crystal & symmetry & theory & calculated energy gap [eV] \\
\hline
Al$_{2}$AsBP$_{2}$ & P3m1, #156 & HSE & 1.76 \\